Calculated properties

When rock-salt PaAs is calculated with r²SCAN, the CIE L* is 59, the CIELAB a* is 4, the CIELAB yellow-blue coordinate b* is -16 and the C* (CIELAB color) is 17.

We ran r2SCAN+rVV10 on monoclinic Sr6AuAs2N [#14] and found that its Fermi-level density of states is 0.13 per eV per atom.

When 1T-Gd2CCl2 [#164] (at 600 K) is calculated with r2SCAN+rVV10, the frequency ω at which the normalized cumulative κ_L of 100 nm grains reaches 50% is 64 cm^-1 and the frequency ω at which the normalized cumulative κ_L of 100 nm grains reaches 90% is 180 cm^-1.

When orthorhombic Sr7Pd2Ag2 [#44] is calculated with r²SCAN, the CIE L* is 80, the CIELAB a* is 5, the CIELAB yellow-blue coordinate b* is 12 and the C* (CIELAB color) is 13.